Simulation summary

Cu3In2O16P4 in P21/c / r2SCAN / unit cell volume (50 atoms) 592.5 Å³